Calculated properties

Ru in Fm-3m / PBEsol / average linear thermal expansion coefficient at 300 K: 7.580 ×10⁻⁶ K⁻¹ / mode-averaged Grüneisen parameter at T = 300 K: 2.598 / heat capacity at 300 K under constant pressure: 24.67 J/(mol K) / entropy at 298.15 K: 31.11 J/(mol K) [measured: Ru (hcp, P63/mmc): linear thermal expansion coefficient 6.4 10⁻⁶/K, heat capacity 24.2 J/(mol K) (293 K), standard entropy 28.53 J/(mol K) (298 K)]